Calculated properties

ordered Mg0.5Zn0.5WN2 [P-3m1]; DFT-r2SCAN; Fröhlich α (electrons) 0.757; electron polaron binding energy E_p 27 meV; polaronic electron mass 0.64 m₀; Frohlich coupling strength for holes 0.709; E_b (hole polaron) 26 meV; effective mass of the hole polaron 0.55 m₀
MoO3-II [P21/m]; r2SCAN+rVV10 and r2SCAN; Fröhlich α (electrons) 1.98; electron polaron binding energy E_p 165 meV; polaronic electron mass 2.0 m₀; Frohlich coupling strength for holes 2.53; E_b (hole polaron) 213 meV; effective mass of the hole polaron 3.7 m₀
BiO6ScTe [P-31c]; DFT-r2SCAN; Fröhlich α (electrons) 2.14; electron polaron binding energy E_p 125 meV; polaronic electron mass 0.83 m₀; Frohlich coupling strength for holes 2.28; E_b (hole polaron) 133 meV; effective mass of the hole polaron 0.98 m₀
BiMg2O6Sc [R3]; DFT-r2SCAN; Fröhlich α (electrons) 1.65; electron polaron binding energy E_p 127 meV; polaronic electron mass 0.84 m₀; Frohlich coupling strength for holes 4.39; E_b (hole polaron) 353 meV; average LO phonon energy 75 meV